DFT results

Q: What does r2SCAN+rVV10 give for amorphous Si22Zr18Zn6Te54 oxide (remark: a learned potential made the glass)?
A: The phonon entropy at 300 K is 2.54 k_B per atom and the zero-point energy is 72.1 meV per atom.

Q: What does DFT-r2SCAN give for Sc3MgFe8 [R3m]?
A: The formation energy relative to the convex hull is 39 meV per atom, the crystal binding energy relative to isolated atoms is 4.34 eV/atom, the electronic DOS g(EF) is 0.53 per eV per atom, the bare Sommerfeld coefficient is 15.0 mJ/(mol K²) and the crystal density is 5.74 g/cm^3.

Task: estimate the r2SCAN+U result for Li2MnRh3O8 [R-3m, #166].
Answer: formation energy relative to the convex hull 5 meV per atom, electronic DOS g(EF) 0.42 per eV per atom, bare Sommerfeld coefficient 14.0 mJ/(mol K²) and crystal density 5.66 g/cm^3

Task: estimate the PBEsol+DMFT result for the (100) surface of W4Mo [I4/m, #87] (d_slab = 10.6 Å).
Answer: linear specific heat coefficient γ 8.160 mJ/(mol K²)

Task: estimate the r2SCAN, harmonic result for Ta5W5Mo2 [P4/mmm, #123].
Answer: r2SCAN ratio of the top to the bottom of the first phonon gap (1 if gapless) 1, zero-point energy (r2SCAN) 30.5 meV per atom and harmonic vibrational entropy at 298 K from r2SCAN 391 J/(mol K)

Task: estimate the DFT-r2SCAN result for RuGe [Pnma].
Answer: formation energy relative to the convex hull 56 meV per atom, crystal binding energy relative to isolated atoms 5.30 eV/atom, electronic DOS g(EF) 0.75 per eV per atom, bare Sommerfeld coefficient 3.54 mJ/(mol K²) and crystal density 9.81 g/cm^3

Q: What does DFT-PBEsol give for Ba3PCl3 [Pm-3m, #221]?
A: The lowest q = 0 optical phonon frequency ν_opt (minus sign if imaginary) is 41.14 1/cm, the average linear thermal expansion coefficient at 300 K is 10.16 ×10⁻⁶ K⁻¹, the average Grüneisen parameter at 300 K is 0.879, the heat capacity Cp at 300 K is 170.94 J/(mol K), the entropy S at T = 298.15 K is 310.52 J/(mol K) and the birefringence (ne − no) is 0.000.

Task: estimate the r2SCAN+rVV10 result for SnTeSe3 [P6_3mc, #186].
Answer: formation energy relative to the convex hull 102 meV per atom, crystal binding energy relative to isolated atoms 2.99 eV/atom, electronic DOS g(EF) 0.02 per eV per atom, bare Sommerfeld coefficient 0.30 mJ/(mol K²), crystal density 5.83 g/cm^3 and formation energy E_f calculated with spin–orbit coupling (SOC) -0.164 eV/atom

Task: estimate the PBEsol+DMFT result for HfTi2Mg [P4/mmm, #123].
Answer: linear specific heat coefficient γ 10.576 mJ/(mol K²)

Task: estimate the PBEsol+DMFT result for Ti6N2O [P-31m, #162].
Answer: linear specific heat coefficient γ 21.618 mJ/(mol K²)

Q: What does DFT-r2SCAN give for SrNiSnAs [Cmcm]?
A: The formation energy relative to the convex hull is 80 meV per atom, the crystal binding energy relative to isolated atoms is 3.82 eV/atom, the electronic DOS g(EF) is 0.51 per eV per atom, the bare Sommerfeld coefficient is 4.80 mJ/(mol K²), the crystal density is 6.43 g/cm^3 and the formation energy E_f calculated with spin–orbit coupling (SOC) is -0.679 eV/atom.

Q: What does DFT-r2SCAN give for Ca2Mn2C2N [C2/m, #12]?
A: The formation energy relative to the convex hull is 63 meV per atom, the crystal binding energy relative to isolated atoms is 4.79 eV/atom, the electronic DOS g(EF) is 0.22 per eV per atom, the bare Sommerfeld coefficient is 3.71 mJ/(mol K²) and the crystal density is 4.17 g/cm^3.

Q: What does r2SCAN+rVV10, harmonic, at constant volume give for α-magnesium silver antimonide (MgAgSb)?
A: The lattice specific heat at 298 K in the harmonic approximation (r2SCAN) is 72.0 J/(mol K).

Task: estimate the PBEsol+DMFT result for the (110) surface of Ni3CuAl2 [P4/mmm, #123] (d_slab = 4.1 Å).
Answer: linear specific heat coefficient γ 5.946 mJ/(mol K²)

Task: estimate the DFT-r2SCAN result for Sc5Ga6Al [Immm, #71].
Answer: formation energy relative to the convex hull 105 meV per atom, crystal binding energy relative to isolated atoms 3.96 eV/atom, electronic DOS g(EF) 0.47 per eV per atom, bare Sommerfeld coefficient 13.4 mJ/(mol K²) and crystal density 5.10 g/cm^3

Q: What does DFT-r2SCAN give for TaMo2B2 [P4/mbm, #127]?
A: The formation energy relative to the convex hull is 97 meV per atom, the crystal binding energy relative to isolated atoms is 6.82 eV/atom, the electronic DOS g(EF) is 0.48 per eV per atom, the bare Sommerfeld coefficient is 5.65 mJ/(mol K²), the crystal density is 11.13 g/cm^3 and the formation energy E_f calculated with spin–orbit coupling (SOC) is -0.501 eV/atom.